Task: estimate the DFT (r2SCAN) result for 119Sn Mössbauer spectroscopy of SnTh3N3 (space group C2/m, no. 12).
Answer: Sn IS vs. CaSnO3 or SnO2 2.04 mm/s, QS(Sn) 1.92 mm/s, EFG V_zz (Sn) -22.3 ×10²¹ V/m² and (V_xx − V_yy)/V_zz at the Sn site 0.48

Q: What does DFT (r2SCAN) give for Al3Y10Sb3 (space group P-62m, no. 189)?
A: The mean net atomic charge of Y from Bader analysis is 1.32 e, the mean net atomic charge of Al from Bader analysis is -2.23 e and the mean net atomic charge of Sb from Bader analysis is -2.08 e.

Q: What does DFT (r2SCAN) give for Cr3GeC2 (space group P63/mmc)?
A: The CIE 1976 lightness is 77, the a* value is -1, the CIELAB b* is 9 and the chroma (C*_ab) is 9.

Task: estimate the DFT (r2SCAN) result for ordered Hf0.5Zr0.5AgGe2 (space group P4mm, no. 99).
Answer: partial DOS of Hf 5d states at E_F per eV and Hf atom 0.67, partial DOS of Zr 4d states at E_F per eV and Zr atom 0.73, partial DOS of Ag 4d states at E_F per eV and Ag atom 0.069, partial DOS of Ge 4s states at E_F per eV and Ge atom 0.020 and partial DOS of Ge 4p states at E_F per eV and Ge atom 0.27

Q: What does a dielectric-dependent hybrid + spin-orbit coupling give for the Ba0.5Sr0.5Hf0.25Ti0.75O3/KNbO3 heterojunction, pseudomorphic on SrTiO3(001) (remark: this method failed a lab check: barrier for electrons)?
A: The CBM of KNbO3 relative to Ba0.5Sr0.5Hf0.25Ti0.75O3 is -0.768 eV.

Q: What does DD-r2SCANH give for C10H10O4S2 (space group P-1, no. 2) (under 4 GPa)?
A: The calculated minimum direct band gap is 5.018 eV.

Task: estimate the r2SCAN+rVV10 result for InCuKCl5 (space group C2/c, no. 15).
Answer: electron occupation of the 5p subshell per indium atom 1.4, electron occupation of the 3p subshell per chlorine atom 5.5 and chlorine 3p band centre (filled states only, valence band top at zero) -3.68 eV

Task: estimate the DFT (r2SCAN) result for Y2PtGe2 (space group P4/mbm).
Answer: imaginary part of the dielectric constant due to interband transitions at 3 eV 17 and imaginary part of the dielectric constant due to interband transitions at 5 eV 9.7

Q: What does DFT (r2SCAN) give for Sc6Ni2Pt (space group Immm)?
A: The ε′(633 nm) is -2.6 and the imaginary dielectric function ε_2(633 nm) is 22.

Task: estimate the DFT (r2SCAN) result for Ba2In4GaGe3 (space group P-4m2).
Answer: absolute value of the nuclear quadrupole coupling constant of gallium 26.6 MHz and highest-frequency Ga NQR line 13.3 MHz

Task: estimate the DFT (r2SCAN) result for Pd3Rh (space group Pmmn, no. 59) (at the lattice parameters of RhNi3).
Answer: density of states N(E) averaged over approximately E_F ± 0.2 eV 1.670 states/eV per atom, G_H 128.6 GPa, Hill Young's modulus E_H 361.7 GPa, Poisson's ratio ν_H in the Hill approximation 0.406, longitudinal wave velocity of the polycrystalline aggregate 7.303 km/s and polycrystalline transverse sound velocity 2.905 km/s

Task: estimate the DFT (PBEsol) result for Ir2SrSiGe (space group I4mm, no. 107).
Answer: density 10.58 g cm⁻³, average nearest-neighbor distance 2.560 Å, unit-cell parameter a 4.138 Å, c-axis lattice parameter 10.50 Å and ⟨d⟩ from the Ir site to its 4 NNs 2.426 Å

Task: estimate the DFT (r2SCAN) result for Ca3SiO5 (space group P6_3mc, no. 186).
Answer: root-mean-square displacement of Ca along one axis at 0 K 0.046 Å, root-mean-square displacement of Si along one axis at 0 K 0.042 Å and root-mean-square displacement of O along one axis at 0 K 0.059 Å

Task: estimate the DFT (r2SCAN) result for an YbBa2SbO6(110) slab (space group Fm-3m, no. 225) (outermost layer 2 O, subsurface Ba2YbSbO2).
Answer: surface formation energy 1.59 J/m²

Task: estimate the r2SCAN with HSE06 band edges result for Co(i) in polar orthorhombic ZrO2 (remark: further charges may be stable).
Answer: zero-phonon energy for electron capture at a centre of charge +2 2.91 eV, lattice reorganization energy λ (e⁻ capture, initial q = +2) 1.13 eV, mean phonon energy ħω for electron capture at q = +2 68 meV, S (Huang–Rhys, lower bound) for e⁻ capture at q = +2 16.7, classical barrier height E_b for radiationless electron capture at defect charge +2 0.69 eV and free-to-bound emission peak (radiative electron capture, initial q = +2) 1.77 eV

Q: What does r2SCAN + spin-orbit coupling give for n-type carriers in SnSe3 (space group P2_1/m, no. 11) (remark: The undoped crystal's own electrons and holes change the coefficient by 10 μV/K or more up to 10²¹ per cm³ at 300 K, up to 10²¹ at 600 K and up to 10²¹ at 900 K, and the second set's often at heavier doping and lower temperature too. Those values, of which some even have their sign reversed, hang on the overlap, and on giving electrons and holes the same relaxation time. r2SCAN can close a real gap. HSE06 gives these bands no gap)?
A: The S at carrier concentration 1e+18 cm⁻³ and T = 600 K is 18 μV/K, the S at carrier concentration 1e+19 cm⁻³ and T = 600 K is 18 μV/K, the S at carrier concentration 1e+20 cm⁻³ and T = 600 K is 12 μV/K and the S at carrier concentration 1e+21 cm⁻³ and T = 600 K is -48 μV/K.

Task: estimate the r2SCAN+rVV10 result for non-crystalline silicon-carbon-nitrogen-hydrogen (25 at.% Si, 42 at.% C, 28 at.% N and 5 at.% H, density 2.903 g/cm³) (remark: a learned potential made the glass; the alloy has partly unmixed; this method failed its lab check; its conductivities tend to be low).
Answer: κ_AF(100 K) 0.486 W m-1 K-1, κ_AF(150 K) 0.819 W m-1 K-1, κ_AF(200 K) 1.09 W m-1 K-1, κ_AF(250 K) 1.29 W m-1 K-1, κ_AF(400 K) 1.66 W m-1 K-1 and κ_AF(500 K) 1.79 W m-1 K-1

Q: What does DFT (r2SCAN) give for Sn2Cu2Sr (space group C2/m, no. 12)?
A: The EFG V_zz (Sr) is -3.36 ×10²¹ V/m², the (V_xx − V_yy)/V_zz at the Sr site is 0.84, the absolute value of the nuclear quadrupole coupling constant of strontium is 24.8 MHz, the highest-frequency Sr NQR line is 3.89 MHz, the EFG V_zz (Cu) is 2.61 ×10²¹ V/m² and the (V_xx − V_yy)/V_zz at the Cu site is 0.40.

Task: estimate the MACE-MPA-0 (machine-learned potential) result for Ga3AlSbP3 (space group Pm) (on the lattice of Ga3AlSbAs3).
Answer: lowest optical phonon frequency at Γ (imaginary shown as negative) 64.85 cm-1

Q: What does DFT (r2SCAN) give for a Rh4FeGe2(0001) slab (space group R-3m, no. 166) (outermost layer Rh, subsurface Ge)?
A: The isotropic surface stress f (tensile positive) is 0.0 N/m.

Q: What does r2SCAN+rVV10 give for the (010) surface of PtSnTe (space group Pca21)?
A: The work function is 5.02 eV.

Q: What does hybrid DFT (HSE06) give for ZrSrN2 (space group R-3m, no. 166)?
A: The net magnetic moment μ is 0.00 μB per atom.

Q: What does DFT (r2SCAN) give for the (110) surface of Bi2Os2O7 (space group Fd-3m)?
A: The surface formation energy is 0.94 J/m².

Q: What does hybrid DFT (HSE06) give for Gd on Zn's site in MgZn4S5 (space group P3m1) (site 1b at 1/3 2/3 0.1) (remark: further charges may be stable; 4f levels left out)?
A: The trap level E_t − E_v (+/0) is 3.40 eV and the trap depth E_c − E_t (+/0) is 0.05 eV.

Task: estimate the DFT (r2SCAN) result for BaAg2GeAs (space group I4mm).
Answer: mean net atomic charge of Ba from Bader analysis 1.31 e, mean net atomic charge of Ag from Bader analysis -0.12 e, mean net atomic charge of Ge from Bader analysis -0.25 e and mean net atomic charge of As from Bader analysis -0.82 e

Q: What does DFT (r2SCAN) give for Ba4Ag3Zn (space group Pmm2)?
A: The minimum Ag–Zn interatomic distance is 2.86 Å, the NN Ag–Ag separation is 2.95 Å, the minimum Ba–Ag interatomic distance is 3.39 Å and the minimum Ba–Zn interatomic distance is 3.41 Å.

Task: estimate the DFT (r2SCAN) result for Sr2Mg3O5 (space group P-1).
Answer: formation energy from the elements -2.85 eV atom⁻¹

Q: What does DFT (r2SCAN) give for GaCuHfSc (space group F-43m, no. 216)?
A: The partial DOS of Sc 3d states at E_F per eV and Sc atom is 0.75, the partial DOS of Hf 5d states at E_F per eV and Hf atom is 0.85, the partial DOS of Cu 3d states at E_F per eV and Cu atom is 0.11, the partial DOS of Ga 4s states at E_F per eV and Ga atom is 0.007 and the partial DOS of Ga 4p states at E_F per eV and Ga atom is 0.13.

Task: estimate the hybrid DFT (HSE06) result for InTlSeCl6 (space group I-4, no. 82) (under uniaxial strain of -1.6% in the [001] direction).
Answer: calculated bandgap energy 2.86 eV

Q: What does DFT (PBEsol) give for Al4Cu2Ir (space group Cmmm, no. 65)?
A: The volume per atom is 14.3 Å³ per atom.

Q: What does r2SCAN+U give for Cr8O21 (space group P-1, no. 2)?
A: The 45 component of the elastic stiffness tensor in Voigt notation is 1.3 GPa, the 46 component of the elastic stiffness tensor in Voigt notation is -0.2 GPa and the 56 component of the elastic stiffness tensor in Voigt notation is -0.8 GPa.

Task: estimate the r2SCAN+rVV10 result for Rh3Ba8Se (space group R-3m, no. 166).
Answer: convex hull distance ΔE_hull 50 meV/atom, E_coh 3.67 eV atom⁻¹ and density 4.73 g cm⁻³